YAl2N3 (space group Cmc21) by PBEsol → volume of the unit cell (24 atoms) 297.6 Å³, volume per atom 12.40 Å³
strontium iodide (SrI2) (space group Pbca) by r²SCAN → unit cell volume (24 atoms) 1025 Å³